[r2SCAN meta-GGA] bismuth indium telluride BiIn3Te2 (I4/mmm): resistivity at 300 K (a) = 21 μΩ cm, resistivity at 300 K (c) = 35 μΩ cm
[r2SCAN+U+rVV10] mercury cobalt bromide HgCoBr4 (P-42c): field gradient Vzz (Co) = -1.26 ×10²¹ V/m², field gradient's asymmetry (Co) = 0.31, quadrupole coupling size (Co) = 12.8 MHz, highest NQR line (Co) = 2.72 MHz, field gradient Vzz (Br) = -27.7 ×10²¹ V/m², field gradient's asymmetry (Br) = 0.77
[r2SCAN+rVV10] C6H4CdN6O8Pb2 (C2/c): field gradient Vzz (Pb) = -30.5 ×10²¹ V/m², field gradient's asymmetry (Pb) = 0.38, field gradient Vzz (Cd) = -11.2 ×10²¹ V/m², field gradient's asymmetry (Cd) = 0.66
[HSE06 hybrid DFT] CsSiN (P4/nmm): computed band gap = 3.57 eV
[r2SCAN+rVV10] Ba3Ga2Se6 (C2/c): hole mass (along c) = 0.47 m_e, hole mass (along b) = 1.8 m_e, hole mass (normal to the bc plane) = 2.4 m_e
[r2SCAN with HSE06 band edges] Nb3Pt on top of InAlP2(110) (remark: this method failed its lab check): electron barrier = 0.98 eV, hole barrier = 1.25 eV
[v2-sregTM] intermetallic TaW6Co (P4/mmm): density of states within about 0.2 eV of the Fermi level = 0.544 states/eV per atom, spin polarisation near the Fermi level = 3.17 %, largest spin moment on one atom = 1.565 μB
[r2SCAN+U+rVV10] Ag2MnTeO6 (P-31c): volume = 12.6 Å³/atom
[r2SCAN meta-GGA] junitoite (CaZn2Si2O7·H2O): distance to the next valence band = 0.00 eV
[r2SCAN meta-GGA] zirconium cobalt antimonide Zr5CoSb3 (P6_3/mcm): log moment slope with log volume = 1.40, hydrostatic bulk modulus = 122 GPa
[r2SCAN meta-GGA] Bi2Si3O9 (P6_3/m): depth of the self-trapped hole's level = 1.60 eV, hole self-trapping energy = 0.31 eV
[r2SCAN meta-GGA] CaNiUS3 (Cmcm): energy above hull = 33 meV/atom, cohesive energy = 5.21 eV/atom, density = 5.91 g/cm³, formation energy with spin-orbit coupling = -1.696 eV/atom
[evGW@r2SCAN] rubidium silver sulfide RbAgS (P6_3/mmc): computed smallest direct gap = 1.425 eV
[mTASK] Li2Lu2Pd2SiGe (R3m): mean electron mass = 0.36 m_e
[r2SCAN+rVV10] BaSrNI (R-3m): mean Bader charge (Ba) = 1.30 e, mean Bader charge (Sr) = 1.44 e, mean Bader charge (N) = -1.93 e, mean Bader charge (I) = -0.81 e
[r2SCAN meta-GGA] intermetallic La4PdSn8 (Pmm2): electrons per atom (filled shells, Sn 5s) = 1.4, band centre from the Fermi level (filled shells, Sn 5s) = -7.02 eV, electrons per atom (filled shells, Sn 5p) = 2.6, band centre from the Fermi level (filled shells, Sn 5p) = -2.10 eV
[r2SCAN meta-GGA] Ta4GeP3 (C2): density of states within about 0.4 eV of the Fermi level = 0.438 states/eV per atom, highest zone-centre vibration of the computed cell = 402.1 cm⁻¹
[r2SCAN+rVV10 with HSE06 band edges] Be(H2PO2)2 (P4_12_12), Ga_{Be}, μi fixed by the host's decomposition phases: formation energy with Fermi level in mid gap = 1.50 eV
[r2SCAN meta-GGA] La5ON4 (Immm): states at the Fermi level per eV per atom of its element (La 5d) = 0.29, states at the Fermi level per eV per atom of its element (La 4f) = 0.033, states at the Fermi level per eV per atom of its element (O 2p) = 0.017, states at the Fermi level per eV per atom of its element (N 2p) = 0.038
[r2SCAN meta-GGA] Hf3Zr2Ni2 (C2/m): shear modulus = 44.5 GPa, Young's modulus = 119 GPa, Poisson ratio = 0.34, density = 10.3 g/cm³, hydrostatic bulk modulus = 123 GPa, universal anisotropy index = 0.13
[r2SCAN+rVV10] Mn2Au(001) (I4/mmm) grown on Ca3Ti2O7(100) (Cmc2_1): shortest distance across = 1.93 Å, interface dipole = 2.32 eV
[r2SCAN+U+rVV10] C20H28CoNa2O26 (P-1): density = 1.85 g/cm³
[r2SCAN meta-GGA] SiP2 (Pa-3), keeping the GeP2 lattice: bulk modulus = 63 GPa; vs experiment: unstrained SiP2 (phase not stated): bulk modulus 128.4 GPa (298 K)
[r2SCAN meta-GGA] barium strontium oxide BaSr3O4 (Cmmm), neutral V_{Ba}, Ba-rich: defect formation energy = 7.20 eV